crystal, space group, method, result
HfZrON2, I4mm, DFT-r2SCAN, gravimetric heat capacity at constant volume (298 K) 0.297 J/g·K
Sr10Mg5W2Mo3O30, C2/m, DFT-r2SCAN, ΔE_f -2.95 eV per atom
NiRh2Te2, Ibam, DFT-r2SCAN, bulk resistivity times mean free path along the axis where the product is largest 33.8 ×10⁻¹⁶ Ω m²
RbPtH2Cl8, P-1, r2SCAN+rVV10, effective mass of electrons 4.10 m_e